DFT results

| crystal | symmetry | system | theory | remark | result |
|---|---|---|---|---|---|
| Bi2WO6 | C2/m, no. 12 | mobile electrons | r2SCAN with spin–orbit coupling | - | thermopower S with 1e+18 carriers/cm³ at 600 K -737 uV/K; thermopower S with 1e+19 carriers/cm³ at 600 K -538 uV/K; thermopower S with 1e+20 carriers/cm³ at 600 K -340 uV/K; thermopower S with 1e+21 carriers/cm³ at 600 K -138 uV/K |
| Cs2RhCl5 | P4/mmm, no. 123 | - | revTPSS | doubtful | spin polarization near EF -49.82 % |